Calculated properties

| Crystal | Symmetry | Theory | Remark | Result |
|---|---|---|---|---|
| Na2LuBiTe4 | R-3m, no. 166 | r2SCAN+rVV10 | - | unit-cell volume (hexagonal axes, Z = 3) 747.1 Å³ |
| K2MgH4 | I4/mmm, no. 139 | PBEsol | - | unit-cell volume 213.6 Å³; number of formula units Z 2 |
| α-LiN3 | - | HSE06 | - | unit-cell volume (Z = 2) 88.16 Å³; volume per atom 11.02 Å³ |
| BaSWO6 | P3, no. 143 | PET-OMAD-S+D3(BJ) (machine-learned potential) | - | unit-cell volume (9 atoms) 134.1 Å³ |
| MnZn12 | Im-3 | HSE06 | doubtful | unit-cell volume 413.5 Å³; number of formula units Z 2 |
| SrPd5Ga2 | Immm, no. 71 | SevenNet-0 (machine-learned potential) | - | unit-cell volume (Z = 2) 294.9 Å³ |
| Hf2B3C | Imm2, no. 44 | PET-OMat-S (machine-learned potential) | - | unit-cell volume (12 atoms) 115.6 Å³ |
| Cs2SrI4 | I-42d, no. 122 | r2SCAN+rVV10 | - | unit-cell volume 1276 Å³; number of atoms in the cell 28 |
| La2Ag4Al3Si | P-4m2, no. 115 | PET-OMat-S (machine-learned potential) | - | unit-cell volume 212.9 Å³; number of atoms in the cell 10 |
| SnGe2Se3 | Cm, no. 8 | SevenNet-l3i5 (machine-learned potential) | - | unit-cell volume 309.7 Å³; number of atoms in the cell 12 |
| K3As7 | P21/m | r2SCAN+rVV10 | - | unit-cell volume 624.0 Å³; number of formula units Z 2 |
| Hf3Te5 | P-1, no. 2 | r2SCAN+rVV10 | - | unit-cell volume (Z = 2) 459.0 Å³ |
| MoGe | P213, no. 198 | PBE | - | unit-cell volume 124.8 Å³; number of formula units Z 4 |
| Sr6YAl(BO3)6 | R-3 | r2SCAN | - | unit-cell volume (hexagonal axes, Z = 3) 1164 Å³ |
| Zn5CdS6 | P31m, no. 157 | SevenNet-0 (machine-learned potential) | - | unit-cell volume (Z = 1) 253.6 Å³ |
| MnFeNi10 | C2/m | HSEsol | - | unit-cell volume 259.7 Å³; number of atoms in the cell 24 |
| ordered In0.5Ga0.25Al0.25N | R3m, no. 160 | PBE+D3(BJ) | - | unit-cell volume (hexagonal axes) 322.5 Å³; number of atoms in the cell 24 |
| In3GaAl2N6 | P3m1, no. 156 | PBEsol | - | unit-cell volume (Z = 2) 313.7 Å³ |
| PbYCuS3 | Pnma, no. 62 | r2SCAN | - | unit-cell volume 522.7 Å³; number of atoms in the cell 24; volume per atom 21.78 Å³ |
| Heusler LiNi2Sn | - | PBE | - | unit-cell volume 217.0 Å³; number of atoms in the cell 16 |
| Er2CuGe4O12 | P-1, no. 2 | r2SCAN | - | unit-cell volume (Z = 1) 246.8 Å³; volume per atom 12.99 Å³ |
| V3W4N7 | P3m1, no. 156 | PET-OMat-S (machine-learned potential) | - | unit-cell volume 135.4 Å³; number of formula units Z 1; volume per atom 9.674 Å³ |
| In3Ga2As4Sb | Cm, no. 8 | PBEsol | - | unit-cell volume 544.4 Å³; number of formula units Z 2; volume per atom 27.22 Å³ |
| alpha-SrSiO3 | C2/c | rev-vdW-DF2 | - | unit-cell volume (Z = 12) 898.2 Å³ |